Simulation summary

Crystal & Symmetry & Case & Functional & Remark & Result \\
\hline
Cs2Sn2O3 & Pnma & - & r²SCAN+rVV10 & - & S_vib(50 K) 50.4 J/(mol K); S_vib(100 K) 109.9 J/(mol K); S_vib(200 K) 193.9 J/(mol K); S_vib(298 K) 252.0 J/(mol K); S_vib(600 K) 364.7 J/(mol K); S_vib(1000 K) 452.2 J/(mol K) \\
Cr2W5 & C2/m & (010) in-plane biaxial strain of -2.4% & PBEsol+DMFT & - & linear specific heat coefficient γ 10.836 mJ/(mol K²) \\
ScCo2CP & Cmcm & - & r²SCAN & - & ΔE_hull 50 meV atom⁻¹; crystal binding energy relative to isolated atoms 5.54 eV per atom; electronic DOS g(E_F) 0.68 per eV per atom; unrenormalized Sommerfeld coefficient γ_0 8.05 mJ/(mol K²); crystallographic density D_x 5.92 g cm⁻³ \\
Sn6TeSe5 & C2/m & - & r²SCAN+rVV10 & - & ΔE_hull 44 meV atom⁻¹; crystal binding energy relative to isolated atoms 3.47 eV per atom; electronic DOS g(E_F) 0.002 per eV per atom; unrenormalized Sommerfeld coefficient γ_0 0.06 mJ/(mol K²); crystallographic density D_x 6.20 g cm⁻³; spin-orbit-corrected formation energy per atom -0.392 eV per atom \\
Sc3SnTe2 & C2/m & - & r²SCAN+rVV10 & - & ΔE_hull 27 meV atom⁻¹; crystal binding energy relative to isolated atoms 4.67 eV per atom; electronic DOS g(E_F) 0.38 per eV per atom; unrenormalized Sommerfeld coefficient γ_0 5.34 mJ/(mol K²); crystallographic density D_x 5.56 g cm⁻³; spin-orbit-corrected formation energy per atom -1.150 eV per atom \\
C10Si10Ta40W40 metallic glass & - & - & r²SCAN & a learned potential made the glass & vibrational entropy at 300 K 4.03 k_B per atom; zero-point vibrational energy (ZPVE) 36.8 meV atom⁻¹ \\
RuCuZn2 & Fm-3m & - & PBEsol+DMFT & - & linear specific heat coefficient γ 2.596 mJ/(mol K²) \\
Sm3MnAlS7 & P63 & - & r²SCAN & - & S_vib(50 K) 37 J/(mol K); S_vib(100 K) 116 J/(mol K); S_vib(200 K) 259 J/(mol K); S_vib(298 K) 364 J/(mol K); S_vib(600 K) 562 J/(mol K); S_vib(1000 K) 713 J/(mol K) \\
a-SnO2-GeO2-WO3 (molar ratio 51:29:20) & - & - & r²SCAN+rVV10 & a learned potential made the glass & vibrational entropy at 300 K 2.38 k_B per atom; zero-point vibrational energy (ZPVE) 73.6 meV atom⁻¹ \\
ZrPdPtIn & F-43m & - & r²SCAN & - & ΔE_hull 30 meV atom⁻¹; crystal binding energy relative to isolated atoms 5.33 eV per atom; electronic DOS g(E_F) 0.58 per eV per atom; unrenormalized Sommerfeld coefficient γ_0 5.48 mJ/(mol K²); crystallographic density D_x 11.77 g cm⁻³; spin-orbit-corrected formation energy per atom -0.852 eV per atom \\
CuAu7Ga2Sb2 & I4/mmm & - & r²SCAN & - & ΔE_hull 75 meV atom⁻¹; crystal binding energy relative to isolated atoms 3.25 eV per atom; electronic DOS g(E_F) 0.35 per eV per atom; unrenormalized Sommerfeld coefficient γ_0 9.8 mJ/(mol K²); crystallographic density D_x 12.22 g cm⁻³; spin-orbit-corrected formation energy per atom -0.044 eV per atom \\
Y2Ni2Pt5Al & P4/mbm & - & r²SCAN & - & ΔE_hull 47 meV atom⁻¹; crystal binding energy relative to isolated atoms 5.88 eV per atom; electronic DOS g(E_F) 0.58 per eV per atom; unrenormalized Sommerfeld coefficient γ_0 13.7 mJ/(mol K²); crystallographic density D_x 13.23 g cm⁻³; spin-orbit-corrected formation energy per atom -0.903 eV per atom \\
CuInSeS & I212121 & - & r²SCAN & - & S_vib(50 K) 21.6 J/(mol K); S_vib(100 K) 56.0 J/(mol K); S_vib(200 K) 109.6 J/(mol K); S_vib(298 K) 146.0 J/(mol K); S_vib(600 K) 213.2 J/(mol K); S_vib(1000 K) 263.6 J/(mol K) \\
Ni4Pt4Cu & I4/mmm & - & PBEsol+DMFT & - & linear specific heat coefficient γ 75.843 mJ/(mol K²) \\
TiAs & P63/mmc & under uniaxial strain of +1.5% in the [11-20] direction & PBEsol+DMFT & - & linear specific heat coefficient γ 2.492 mJ/(mol K²) \\
La8SiSb5 & I-4 & - & r²SCAN+rVV10 & - & ΔE_hull 12 meV atom⁻¹; crystal binding energy relative to isolated atoms 5.00 eV per atom; electronic DOS g(E_F) 1.08 per eV per atom; unrenormalized Sommerfeld coefficient γ_0 35.6 mJ/(mol K²); crystallographic density D_x 6.53 g cm⁻³; spin-orbit-corrected formation energy per atom -1.245 eV per atom \\